DFT results

When tetragonal NiPt$_{4}$Cu$_{4}$ in I4/mmm is calculated with r²SCAN, the DOS(E$_{F}$) is 0.71 per eV per atom.

When tetragonal CaZn$_{6}$Al in P4/mmm is calculated with r²SCAN, the DOS(E$_{F}$) is 0.34 per eV per atom.

When trigonal Ba$_{10}$Sr$_{6}$Ca in P$\bar{3}$1m is calculated with r²SCAN, the DOS(E$_{F}$) is 1.04 per eV per atom.

When monoclinic Ca$_{4}$Ni$_{2}$RuC$_{5}$ in C2/m is calculated with r²SCAN, the DOS(E$_{F}$) is 0.39 per eV per atom.